DFT results

monoclinic CaY$_2$ScSe$_4$ (No. 10) | r²SCAN | C44: 61.6 GPa | C55: 61.9 GPa | C66: 45.1 GPa | C15: -24.3 GPa | C25: 25.6 GPa | C35: -1.0 GPa
triclinic Cu$_9$Ti$_2$O$_6$(B$_2$O$_5$)$_2$(BO$_3$)$_2$ (No. 2) | r²SCAN | C45: 2.6 GPa | C46: 38.0 GPa | C56: 3.9 GPa
cubic Sr$_4$Ti$_3$TaO$_{12}$ (No. 229) | r2SCAN+U | C11: 354 GPa | C12: 101 GPa | C44: 107 GPa
triclinic BaRh$_2$(P$_2$O$_7$)$_2$ (No. 2) | r²SCAN | C45: 2.8 GPa | C46: -1.8 GPa | C56: -2.2 GPa
cubic Y$_4$CoIn (No. 216) | r²SCAN | C11: 87.2 GPa | C12: 36.9 GPa | C44: 29.3 GPa
monoclinic Pd$_2$PtAu$_8$ (No. 12) | r²SCAN | C11: 222 GPa | C12: 154 GPa | C13: 132 GPa | C22: 197 GPa | C23: 153 GPa | C33: 225 GPa
β-In(IO$_3$)$_3$ | r2SCAN+rVV10 | C11: 85.6 GPa | C12: 34.1 GPa | C13: 24.6 GPa | C33: 53.3 GPa | C44: 22.6 GPa | C14: -3.6 GPa
rhombohedral Ag$_6$ScF$_{12}$ (No. 148) | r²SCAN | C15: -2.1 GPa
Sc5GeSe5 (C2/m) | r²SCAN | C44: 39.3 GPa | C55: 57.8 GPa | C66: 40.2 GPa | C15: -12.6 GPa | C25: 1.0 GPa | C35: 13.7 GPa
rhombohedral Pt$_3$AuSi$_6$ (No. 166) | r²SCAN (remark: elastically unstable) | C11: 197 GPa | C12: 153 GPa | C13: 96.0 GPa | C33: 320 GPa | C44: -29.1 GPa | C14: 21.7 GPa
tetragonal LaNiRuP$_2$ (No. 119) | r²SCAN | C11: 199 GPa | C12: 73.8 GPa | C13: 97.8 GPa | C33: 137 GPa | C44: 36.8 GPa | C66: 63.8 GPa
monoclinic Ge(SO$_3$)$_2$ (No. 14) | r²SCAN | C46: 8.3 GPa
rhombohedral Ba$_4$SrHf$_5$O$_{15}$ (No. 166) | r²SCAN | C11: 312 GPa | C12: 96.4 GPa | C13: 107 GPa | C33: 300 GPa | C44: 118 GPa | C14: -16.2 GPa
PdSi3P2 (P1) | r²SCAN | C24: -23.9 GPa | C25: -23.8 GPa | C26: 9.0 GPa | C34: 14.6 GPa | C35: 17.3 GPa | C36: -6.7 GPa
cubic ScCoRuSi (No. 216) | r²SCAN | C11: 383 GPa | C12: 116 GPa | C44: 98.7 GPa
monoclinic Ni$_2$CoSe$_6$ (No. 12) | r2SCAN+rVV10 (remark: elastically unstable) | C11: 55.4 GPa | C12: 39.2 GPa | C13: 34.4 GPa | C22: 145 GPa | C23: 61.6 GPa | C33: 126 GPa
MgCu2In2 (Pmmn) | r²SCAN | C44: 44.5 GPa | C55: 46.2 GPa | C66: 29.7 GPa
monoclinic CsBSe$_3$ (No. 14) | r2SCAN+rVV10 | C46: -0.2 GPa
C2H5Li2NO6S (Pna21) | r2SCAN+rVV10 | C11: 48.4 GPa | C12: 29.5 GPa | C13: 27.3 GPa | C22: 64.3 GPa | C23: 23.2 GPa | C33: 57.9 GPa
orthorhombic Ag$_3$AsS$_4$ (No. 31) | r²SCAN | C44: 11.0 GPa | C55: 12.0 GPa | C66: 11.4 GPa
orthorhombic LaMg$_5$Sn$_2$ (No. 71) | r²SCAN | C11: 93.8 GPa | C12: 17.9 GPa | C13: 30.3 GPa | C22: 80.8 GPa | C23: 30.5 GPa | C33: 98.2 GPa
orthorhombic GeSeS (No. 25) | r2SCAN+rVV10 | C44: 9.9 GPa | C55: 7.0 GPa | C66: 1.3 GPa
SrCaN (C2/m) | r2SCAN+rVV10 | C46: -4.9 GPa
orthorhombic Y$_4$AsP$_2$ (No. 63) | r²SCAN | C11: 155 GPa | C12: 53.6 GPa | C13: 38.4 GPa | C22: 129 GPa | C23: 57.8 GPa | C33: 135 GPa